{"compound": "Cu₂Ag₅", "space_group": "I4/mmm", "method": "PET-MAD-S 1.6 (machine-learned potential)", "volume of the unit cell [Å³]": 219.6, "number of atoms in the cell": 14}
{"compound": "LuS₂", "space_group": "P2₁/c", "method": "DFT (PBEsol)", "unit cell volume (12 atoms) [Å³]": 220.3}
{"compound": "HgZn4Se3Te2", "space_group": "R3m", "method": "Stillinger-Weber (force field)", "cell volume V (hexagonal axes) [Å³]": 772.8, "number of atoms in the cell": 30}
{"compound": "Ag₂LiCl₃", "space_group": "Cmc2₁", "method": "r2SCAN meta-GGA", "conventional cell volume [Å³]": 583.2, "number of formula units Z": 4}
{"compound": "CoRuSc₂", "space_group": "Fm3̄m", "method": "HSE06 hybrid DFT", "volume of the conventional unit cell [Å³]": 250.4, "number of atoms in the cell": 16}
{"compound": "AgLi₂Sb", "space_group": "F4̄3m", "method": "r2SCAN+rVV10", "unit-cell volume [Å³]": 285.3, "number of formula units Z": 4, "volume per atom [Å³]": 17.83}
{"compound": "GaY₃Si₃", "space_group": "Imm2", "method": "r2SCAN meta-GGA", "cell volume V (Z = 2) [Å³]": 293.9}
{"compound": "HgGdCsSe₃", "space_group": "Cmcm", "method": "PBE0", "unit cell volume [Å³]": 784.1, "number of formula units Z": 4}
{"compound": "Ni₂SbTe₂", "space_group": "R3̄m", "method": "r2SCAN+rVV10", "volume of the conventional unit cell (hexagonal axes) [Å³]": 308.9, "number of formula units Z": 3, "volume per atom [Å³]": 20.59}
{"compound": "Al₆Fe₅", "space_group": "Immm", "method": "DFT (PBEsol)", "volume of the unit cell (22 atoms) [Å³]": 275.9}
{"compound": "TaGaSr₂O₆", "space_group": "I4/m", "method": "PBE0", "volume of the conventional unit cell [Å³]": 244.6, "number of atoms in the cell": 20}
{"compound": "Sn₂H₄O₂SSe", "space_group": "Pc", "method": "r2SCAN+rVV10", "unit cell volume (Z = 2) [Å³]": 322.2}
{"compound": "Hg₄TbLi₃", "space_group": "Im3̄m", "method": "r2SCAN meta-GGA", "unit-cell volume [Å³]": 341.0, "number of formula units Z": 2}
{"compound": "cubic Laves phase Ni₂Gd", "method": "DFT (PBEsol)", "unit cell volume (24 atoms) [Å³]": 354.5}
{"compound": "ZnCu₂GeTeSe₃", "space_group": "Cm", "method": "r2SCAN+rVV10", "unit cell volume [Å³]": 364.0, "number of formula units Z": 2}
{"compound": "Al₂PtIr", "space_group": "Cmmm", "method": "r2SCAN meta-GGA", "volume of the conventional unit cell (8 atoms) [Å³]": 111.4}
{"compound": "RhMg₂H₆", "space_group": "Fm3̄m", "method": "r2SCAN meta-GGA", "cell volume [Å³]": 284.4, "number of formula units Z": 4, "volume per atom [Å³]": 7.900}
{"compound": "Na₁₅RbCs₂As₆", "space_group": "P31m", "method": "r2SCAN meta-GGA", "unit-cell volume (Z = 1) [Å³]": 716.6}
{"compound": "AlSiTe", "space_group": "R3̄m", "method": "optB86b-vdW", "volume of the unit cell (hexagonal axes) [Å³]": 489.6, "number of formula units Z": 6}
{"compound": "Sc₂S", "space_group": "P4/nmm", "method": "DFT (PBEsol)", "unit cell volume [Å³]": 120.0, "number of atoms in the cell": 6, "volume per atom [Å³]": 20.01}
{"compound": "Al₃Ag₄Y₂", "space_group": "Fmmm", "method": "r2SCAN meta-GGA", "volume of the conventional unit cell (Z = 4) [Å³]": 688.0}
{"compound": "GaTlPAs", "space_group": "R3m", "method": "r2SCAN meta-GGA", "unit cell volume (hexagonal axes) [Å³]": 602.6, "number of formula units Z": 6}
{"compound": "Sn₃TeSe₅", "space_group": "R3", "method": "r2SCAN+rVV10+SOC", "cell volume V (hexagonal axes) [Å³]": 742.0, "number of atoms in the cell": 27}
{"compound": "Ga₂PAs", "space_group": "P4/mmm", "method": "vdW-DF3-opt2", "volume of the unit cell [Å³]": 72.66, "number of formula units Z": 1, "volume per atom [Å³]": 18.16}
{"compound": "Sn₂CuAu", "space_group": "Pnnm", "method": "DFT (PBEsol)", "unit cell volume (8 atoms) [Å³]": 163.9, "volume per atom [Å³]": 20.49}
{"compound": "Zr₅Po₃Cl₂₂", "space_group": "P1", "method": "HSE06+D3", "unit-cell volume [Å³]": 867.6, "number of atoms in the cell": 30}
{"compound": "CaLaGe3", "space_group": "Cmcm", "method": "DFT (PBEsol)", "unit cell volume [Å³]": 471.8, "number of formula units Z": 4}
{"compound": "WNb₂Hf₂C₅", "space_group": "R3m", "method": "MACE-MPA-0 (machine-learned potential)", "unit cell volume (hexagonal axes, Z = 6) [Å³]": 694.7}
{"compound": "AgPt₂Sc₃", "space_group": "P4/mmm", "method": "r2SCAN meta-GGA", "volume of the conventional unit cell (6 atoms) [Å³]": 111.1}
{"compound": "Hg₄S₂TeSe", "space_group": "P4̄m2", "method": "Stillinger-Weber (force field)", "cell volume [Å³]": 444.6, "number of atoms in the cell": 16}
{"compound": "NaSi2", "space_group": "P4132", "method": "PET-OMat-S+D3(BJ) (machine-learned potential)", "remark": "doubtful: the cell isn't fully relaxed", "unit cell volume [Å³]": 250.6, "number of atoms in the cell": 12}
{"compound": "In₅RuSc", "space_group": "P4/mmm", "method": "DFT (PBEsol)", "unit cell volume (7 atoms) [Å³]": 149.5}